Computed values

DFT-LDA predicts that Y2CuZnAs2O2 [P-4m2] has a mean density of states in a window of roughly ±0.2 eV centred on E_F of 0.192 states/eV per atom.
DFT-LDA predicts that calcium silver silicide (CaAg2Si2) [I4/mmm, #139] has a mean density of states in a window of roughly ±0.2 eV centred on E_F of 0.280 states/eV per atom.
r2SCAN meta-GGA predicts that Sn3Ge2C [I-4m2] (+2% uniaxial strain along [001]) has a mean density of states in a window of roughly ±0.2 eV centred on E_F of 0.115 states/eV per atom, an E(ε) − E(0) of 2.452 meV/atom and a stress along the uniaxial loading direction (positive for tension) of 1.623 GPa.
DFT (PBEsol) gives Nb4P5 [I4/m] (+1% biaxial strain in the (001) plane) a mean density of states in a window of roughly ±0.2 eV centred on E_F of 0.529 states/eV per atom, an E(ε) − E(0) of 3.254 meV/atom and a ⟨σ_∥⟩ (tension positive) of 3.454 GPa.
r²SCAN+D3(BJ)-ATM gives a (001)-oriented surface of lanthanum iridium germanide (LaIrGe) [P2_13, #198] (9.7 Å film) a mean density of states in a window of roughly ±0.2 eV centred on E_F of 0.589 states/eV per atom.
HSE12s predicts that Y5PtAu4 intermetallic [P4/mmm, #123] has a mean density of states in a window of roughly ±0.2 eV centred on E_F of 0.491 states/eV per atom.
WC gives RhCu7 intermetallic [Fm-3m, #225] (+2% biaxial strain in the (001) plane) a mean density of states in a window of roughly ±0.2 eV centred on E_F of 0.453 states/eV per atom.
optPBE-vdW predicts that a sheet of In1 Sb2 Te4 (two layers, parallel, Te over Te) (remark: doubtful) has a mean density of states in a window of roughly ±0.2 eV centred on E_F of 0.571 states/eV per atom.
HSE06 hybrid DFT predicts that a (110)-oriented surface of Sc2Cu2Sn intermetallic [Cmmm, #65] (3.9 Å film) (remark: doubtful) has a mean density of states in a window of roughly ±0.2 eV centred on E_F of 0.752 states/eV per atom.
DFT (PBEsol) gives YHf2Al4 intermetallic [I4/mmm, #139] (+1.6% biaxial strain in the (001) plane, other dimensions held) a mean density of states in a window of roughly ±0.2 eV centred on E_F of 0.834 states/eV per atom, an E(ε) − E(0) of 7.401 meV/atom and a ⟨σ_∥⟩ (tension positive) of 3.681 GPa.
v2-sregTM predicts that NbPd2Al intermetallic [P4/mmm, #123] (at 8 GPa) has a mean density of states in a window of roughly ±0.2 eV centred on E_F of 0.568 states/eV per atom and a mean Fermi velocity ⟨v_F⟩ of 4.801 10⁵ m/s.
SCAN predicts that CsCl-type RhZn has a mean density of states in a window of roughly ±0.2 eV centred on E_F of 0.592 states/eV per atom and a mean Fermi velocity ⟨v_F⟩ of 5.982 10⁵ m/s.